Simulation summary

When YVO₄ (yttrium orthovanadate) (space group Cmcm, #63) is calculated with r²SCAN, the E − E(I41/amd) is 96.31 meV atom⁻¹.